{"formula": "beta-GaSe", "sg": "P63/mmc, hexagonal", "case": "2D sheet, 2L", "xc": "PBEsol+D3(BJ)", "cleavage energy [J/m2]": 0.49}
{"formula": "CuI", "sg": "P4/nmm", "case": "sheet, 1 layer", "xc": "PBE+D3(BJ)", "cleavage energy [J/m2]": 0.35}
{"formula": "WMo3S4Se4", "sg": "R3m, rhombohedral", "case": "2D sheet, 2L", "xc": "r2SCAN+D3(BJ)", "cleavage energy [J/m2]": 0.50}
{"formula": "SnGeSe2", "sg": "Pmc21, orthorhombic", "case": "2D sheet, 3L", "xc": "rev-vdW-DF2", "cleavage energy [J/m2]": 0.56}
{"formula": "beta-GaS", "case": "2D sheet, 2L", "xc": "PBE+D3(BJ)", "cleavage energy [J/m2]": 0.30}
{"formula": "GaCuSTe", "sg": "Pm, monoclinic", "case": "2D sheet, 2L", "xc": "PBE+D3(BJ)", "cleavage energy [J/m2]": 0.20}
{"formula": "Ge2SeTe", "sg": "Pmc21, orthorhombic", "case": "2D sheet, layer number N = 1", "xc": "r2SCAN+rVV10", "cleavage energy [J/m2]": 0.43}
{"formula": "Pt2SnSSe5", "sg": "Cm, monoclinic", "case": "2D sheet, 2L", "xc": "PBE+D3(BJ)", "cleavage energy [J/m2]": 0.52}
{"formula": "SnGeSe4", "sg": "C2/m, monoclinic", "case": "2D sheet, 2L", "xc": "PBE+D3(BJ)", "cleavage energy [J/m2]": 0.37}
{"formula": "γ-InSe", "sg": "R3m, rhombohedral", "case": "2D sheet, 3L", "xc": "PBE+D3(BJ)", "cleavage energy [J/m2]": 0.32}
{"formula": "TiHfSe2Te2", "sg": "Pm, monoclinic", "case": "2D sheet, layer number N = 1", "xc": "r2SCAN+D3(BJ)", "cleavage energy [J/m2]": 0.37}
{"formula": "NbSe2", "sg": "R-3m, rhombohedral", "case": "2D sheet, 2L", "xc": "DFT (LDA)", "cleavage energy [J/m2]": 0.26}